Computed values

| compound | symmetry | theory | result |
|---|---|---|---|
| triclinic CsLa₄AlTiTa₄O₂₀ | P-1, #2 | r²SCAN | unit cell volume (Z = 1) 472.1 Å³ |
| CsGdHgSe3 | Cmcm | LAK | unit cell volume 805.0 Å³; number of formula units Z 4 |